r2SCAN meta-GGA run on (112)-oriented La2IrPd3Ga4 surface (space group P-4m2), top layer PdGa, then La2IrPdGa2 finished: surface energy per unit area = 1.1 J/m^2
r2SCAN meta-GGA run on ordered Ba0.5Ca0.5Pt2 (space group P6/mmm) finished: crystallographic density Dx = 11.27 g/cm³, E_coh = 5.32 eV atom⁻¹, density of states at the Fermi energy = 0.16 per eV per atom
HSEsol run on La4SeO3 (space group Pm-3m) finished: calculated band-gap energy = 0.0 eV
r2SCAN + SOC run on KPb2Br5 (space group I4/mcm), hole carriers finished: S (300 K, doping 1e+18 cm⁻³) = 714 μV/K, S (300 K, doping 1e+19 cm⁻³) = 516 μV/K, S (300 K, doping 1e+20 cm⁻³) = 320 μV/K, S (300 K, doping 1e+21 cm⁻³) = 134 μV/K
DFT (PBEsol) run on La3LuAu4O4 (space group I4mm) finished: volume = 19 A^3/atom
r2SCAN meta-GGA run on Ca5Ga6O14 (space group Cmc21) finished: static relative permittivity = 10
r2SCAN+U run on LiTi2O4 (space group C2/m) finished: conduction-band effective mass = 4.40 m₀
r2SCAN+rVV10 run on Sr6AsP2Cl3 (space group C2/m) finished: ΔHf = -2.0 eV atom⁻¹
r2SCAN+rVV10 with HSE06 band edges run on orthorhombic Ir2Si(010)/rhombohedral Al2O3(11-23) (remark: this method failed a lab check: a barrier's change between two metals on one substrate) finished: n-type Schottky barrier = 4.29 eV, p-type Schottky barrier = 3.90 eV
DFT (PBEsol) run on AgMg2GaS4 (space group I-42m) finished: lowest q = 0 optical phonon frequency ν_opt (minus sign if imaginary) = 60.14 cm-1, ε∞ (isotropic average) = 5.405, lattice thermal conductivity at 300 K, averaged over x, y and z = 3.542 W/m-K, phonon thermal conductivity perpendicular to the c-axis at 300 K = 3.739 W/m-K, lattice thermal conductivity κL along c at 300 K = 3.149 W/m-K, directionally averaged lattice thermal conductivity at 300 K without isotope scattering = 3.573 W/m-K
a test of r2SCAN's magnetic order (no splitting calculated) run on Y4MnFe2AlO12 (space group P21/c) (remark: not an altermagnet, but too close in energy to one to be ranked) finished: mean AM spin splitting at the HSE06 level = 0.000 eV
r2SCAN+rVV10 run on AuSn4As2 (space group P-1) finished: energy width ΔE of the hyperbolic window = 0.00 eV, ⟨ε2^inter⟩ (800–2500 nm) = 53
r2SCAN meta-GGA run on Ti2VSi6 (space group C222) finished: reflectivity for light of wavelength 450 nm = 44 %, reflectivity for light of wavelength 550 nm = 48 %, reflectivity for light of wavelength 633 nm = 47 %, reflectivity for light of wavelength 650 nm = 47 %
r2SCAN+rVV10 with HSE06 band edges run on Al(001)/Si-terminated La2SiO5(010) interface finished: n-type Schottky barrier = 1.74 eV
r2SCAN meta-GGA run on MoRuRhIr (space group Pmmm) finished: position of the reflectivity dip = 520 nm, R_min at the reflectivity dip = 69 %
r2SCAN+U run on BaSr4Fe5O15 (space group P4/mmm), absolute temperature 300 K finished: 50% thermal conductivity accumulation frequency at 100 nm grain size = 113 cm-1, 90% thermal conductivity accumulation frequency at 100 nm grain size = 363 cm-1
r2SCAN+rVV10 run on CdGa4Sb4Se (space group R3m) finished: specific heat at constant volume at 298 K = 0.248 J g⁻¹ K⁻¹
r2SCAN+rVV10 run on NaCl-type tin antimonide finished: reflectivity for light of wavelength 450 nm = 85 %, reflectivity for light of wavelength 550 nm = 84 %, reflectivity for light of wavelength 633 nm = 83 %, reflectivity for light of wavelength 650 nm = 83 %
SG4 run on Cd2Zn2S3Te (space group R3m), -2% isotropic strain within the (0001) plane finished: volume = 23 A^3/atom
SOGGA run on AuGaI4 (space group I-4) finished: ΔHf = -0.5 eV atom⁻¹
r2SCAN meta-GGA run on Zn4O3S (space group I-42m) finished: pressure derivative of the band gap = 15.4 meV/GPa, calculated V(dE_g/dV) = -1.94 eV, calculated aV (lowest direct gap) = -1.94 eV, bulk modulus B = 126 GPa
GAM run on cubic perovskite barium metasilicate (space group Pm-3m) finished: Hill-averaged Poisson ratio = 0.235, aggregate compressional wave velocity VP = 6.951 km s⁻¹, polycrystalline transverse sound velocity = 4.090 km s⁻¹, Debye temperature from elastic wave velocities = 600.1 K
r2SCAN+rVV10 run on Zr2Fe3Co (space group R-3m) finished: volume = 15 A^3/atom
r2SCAN+rVV10 run on InSn3Se4 (space group P4/mmm) finished: ε′(633 nm) = 11, ε2 at 633 nm = 27
HSE06+D3(BJ) run on CH6N3O4Re (space group P-1), pressure: 6 GPa finished: calculated band-gap energy = 4.3 eV
HSE06 hybrid DFT run on amorphous Nb2O5, interstitial Ag (remark: this method failed its lab check; a learned potential made the glass; the carrier often lies away from the defect) finished: std. dev. of the +1/0 charge transition level (above VBM, over sites) = 0.08 eV, std. dev. of the 0/-1 charge transition level (above VBM, over sites) = 0.10 eV, std. dev. of the +1/-1 charge transition level (above VBM, over sites) = 0.09 eV
r2SCAN meta-GGA run on Ge(PO4)F (space group Pnma) finished: electron DOS effective mass = 0.52 m₀, CB effective density of states at 300 K = 9.3e+18 cm^-3, CB1–CB2 separation = 1.32 eV, hole mass = 3.9 m₀, hole DOS effective mass = 6.3 m₀, Nv at 300 K = 4e+20 cm^-3
r2SCAN meta-GGA run on La12AgAl3 (space group P4/mmm) finished: orbital-resolved DOS at EF for La 5d (eV⁻¹ per La atom) = 1.28, orbital-resolved DOS at EF for La 4f (eV⁻¹ per La atom) = 0.13, orbital-resolved DOS at EF for Ag 4d (eV⁻¹ per Ag atom) = 0.094, orbital-resolved DOS at EF for Al 3p (eV⁻¹ per Al atom) = 0.59
r2SCAN+rVV10 run on Cs3RbK2Cl6 (space group C2/m) finished: 5p orbital population per Cs atom (occupied states) = 6.0, normalized first moment of the occupied Cs 5p projected density of states about the VBM = -5.88 eV, 4p orbital population per Rb atom (occupied states) = 6.0, normalized first moment of the occupied Rb 4p projected density of states about the VBM = -8.11 eV, 3p orbital population per K atom (occupied states) = 6.0, normalized first moment of the occupied K 3p projected density of states about the VBM = -10.87 eV
r2SCAN meta-GGA run on SrGa2 (space group Imma) finished: principal EFG component Vzz at the Sr site = 2.98 ×10²¹ V/m², electric field gradient asymmetry η at the strontium nucleus = 0.05, Sr quadrupolar coupling constant CQ (absolute value) = 22.0 MHz, highest nuclear quadrupole resonance frequency of strontium = 3.66 MHz, principal EFG component Vzz at the Ga site = -1.26 ×10²¹ V/m², electric field gradient asymmetry η at the gallium nucleus = 0.17
r2SCAN+U run on Cs2CuPuI6 (space group C2/m) finished: ΔE_hull = 24 meV atom⁻¹, crystallographic density Dx = 4.94 g/cm³
r2SCAN+rVV10 run on RbUOCl4 (space group C2/m) finished: 4p orbital population per Rb atom (occupied states) = 6.0, normalized first moment of the occupied Rb 4p projected density of states about the VBM = -9.59 eV, 6d orbital population per U atom (occupied states) = 1.7, normalized first moment of the occupied U 6d projected density of states about the VBM = -3.63 eV, 5f orbital population per U atom (occupied states) = 2.6, normalized first moment of the occupied U 5f projected density of states about the VBM = -1.59 eV